Task: estimate the PBEsol+DMFT result for AlVSe4 (P2/m).
Answer: electronic heat capacity coefficient 10.248 mJ/(mol K²)

Task: estimate the PBEsol+DMFT result for Zr3CrSi4C8 (P1).
Answer: electronic heat capacity coefficient 19.70 mJ/(mol K²)

Task: estimate the PBEsol+DMFT result for VWMnGe (F-43m, no. 216) (remark: not the ground state).
Answer: electronic heat capacity coefficient 14.844 mJ/(mol K²)

Task: estimate the PBEsol+DMFT result for SrNiAuCd (R3m, no. 160).
Answer: electronic heat capacity coefficient 5.632 mJ/(mol K²)

Task: estimate the PBEsol+DMFT result for Ti$_6$PtIn (Pm-3, no. 200) (pressurized to 1.5 GPa).
Answer: electronic heat capacity coefficient 28.840 mJ/(mol K²)

Task: estimate the PBEsol+DMFT result for LiNi$_5$ (R32, no. 155).
Answer: electronic heat capacity coefficient 107.46 mJ/(mol K²)

Task: estimate the PBEsol+DMFT result for Hf$_2$Co$_3$Ni$_4$ (C2/m, no. 12) (ε$_{biax}$ = -0.8% in the (010) plane).
Answer: electronic heat capacity coefficient 50.967 mJ/(mol K²)

Task: estimate the PBEsol+DMFT result for RuCo$_3$Ni$_4$Ge$_4$ (P3m1, no. 156).
Answer: electronic heat capacity coefficient 39.70 mJ/(mol K²)

Task: estimate the PBEsol+DMFT result for Mn$_2$C (Pnnm, no. 58).
Answer: electronic heat capacity coefficient 22.224 mJ/(mol K²)

Task: estimate the PBEsol+DMFT result for the (110) surface of Ti3GaO (Cmcm) (8.9 Å film).
Answer: electronic heat capacity coefficient 16.790 mJ/(mol K²)

Task: estimate the PBEsol+DMFT result for Fe$_3$GaAl$_2$ (P4/mmm, no. 123) (ε$_{biax}$ = -2.4% in the (001) plane).
Answer: electronic heat capacity coefficient 34.992 mJ/(mol K²)

Q: What does PBEsol+DMFT give for CoNi$_4$Al$_5$ (P3m1, no. 156) (pressurized to 2 GPa)?
A: The electronic heat capacity coefficient is 22.58 mJ/(mol K²).

Task: estimate the PBEsol+DMFT result for YNi$_2$GeAs (I4mm, no. 107) (fixed YNi$_2$GeP cell).
Answer: electronic heat capacity coefficient 5.310 mJ/(mol K²)

Q: What does PBEsol+DMFT give for IrRuO$_4$ (P2$_1$, no. 4) (2/2 SL)?
A: The electronic heat capacity coefficient is 13.962 mJ/(mol K²).

Task: estimate the PBEsol+DMFT result for V$_2$In (I4/mmm, no. 139) (uniaxial strain ∥ [001]: +1.5%).
Answer: electronic heat capacity coefficient 6.900 mJ/(mol K²)

Q: What does PBEsol+DMFT give for ordered Zr$_{2.5}$Ti$_{0.5}$GaC (Amm2, no. 38)?
A: The electronic heat capacity coefficient is 9.575 mJ/(mol K²).

Q: What does PBEsol+DMFT give for LaNiPdAs2 (I-4m2) (+0.5% biaxial strain in the (110) plane)?
A: The electronic heat capacity coefficient is 4.955 mJ/(mol K²).

Task: estimate the PBEsol+DMFT result for NbPtSTe3 (P3m1).
Answer: electronic heat capacity coefficient 16.332 mJ/(mol K²)

Q: What does PBEsol+DMFT give for ordered Mn$_3$Si$_{0.5}$Ge$_{0.5}$C (I-42m, no. 121)?
A: The electronic heat capacity coefficient is 54.80 mJ/(mol K²).

Q: What does PBEsol+DMFT give for vanadium monohydride (VH) (Cccm, no. 66)?
A: The electronic heat capacity coefficient is 1.904 mJ/(mol K²).

Q: What does PBEsol+DMFT give for TaCoS$_5$ (Cmcm, no. 63)?
A: The electronic heat capacity coefficient is 12.201 mJ/(mol K²).

Task: estimate the PBEsol+DMFT result for CoPdO3 (R-3).
Answer: electronic heat capacity coefficient 18.380 mJ/(mol K²)

Task: estimate the PBEsol+DMFT result for NbHf$_2$Te$_3$SSe$_2$ (Cm, no. 8).
Answer: electronic heat capacity coefficient 10.566 mJ/(mol K²)

Task: estimate the PBEsol+DMFT result for Ca2MgRh2 (Immm).
Answer: electronic heat capacity coefficient 4.710 mJ/(mol K²)